Computed values

r²SCAN+rVV10 gives Ni4Bi13I6 [Immm, #71] a volume of the conventional unit cell of 1536 Å³, a number of formula units Z of 2 and a volume per atom of 33.40 Å³.

DFT (PBEsol) gives PdGaO2 [R-3m] a volume of the conventional unit cell (hexagonal axes, Z = 3) of 134.5 Å³.

MACE-MPA-0 (machine-learned potential) gives Fe4GaAlB4 [Cmmm, #65] a volume of the conventional unit cell of 176.3 Å³ and a number of atoms in the cell of 20.

MS2 predicts that HfCuGa [P63mc, #186] has a volume of the conventional unit cell of 94.56 Å³, a number of atoms in the cell of 6 and a volume per atom of 15.76 Å³.

r²SCAN+rVV10 predicts that Bi2MgI2 [R-3m, #166] has a volume of the conventional unit cell (hexagonal axes, Z = 3) of 557.1 Å³ and a volume per atom of 37.14 Å³.

r2SCAN meta-GGA gives Ti3AlO [Cmcm, #63] a volume of the conventional unit cell of 552.0 Å³ and a number of atoms in the cell of 40.

r²SCAN+rVV10 predicts that Cs2AgCoF6 [Fm-3m, #225] has a volume of the conventional unit cell (Z = 4) of 635.6 Å³.

WC gives cubic lead titanium oxide a volume of the conventional unit cell of 60.26 Å³, a number of formula units Z of 1 and a volume per atom of 12.05 Å³.

r²SCAN+rVV10 gives Y4Sb3 [I-43d] a volume of the conventional unit cell of 776.2 Å³ and a number of atoms in the cell of 28.

EAM (force field) predicts that Ni2Al [P-3m1] has a volume of the conventional unit cell (6 atoms) of 65.13 Å³.

OFR2 gives TaRu3RhAl3 [Amm2, #38] a volume of the conventional unit cell (Z = 2) of 220.6 Å³.

r2SCAN meta-GGA predicts that Ag4Ru6O19 [I23] has a volume of the conventional unit cell (58 atoms) of 741.2 Å³.